r²SCAN+rVV10 predicts that Cu2GaAlTe4 (I-4) has a cell volume V of 431.5 Å³, a number of atoms in the cell of 16 and a volume per atom of 26.97 Å³.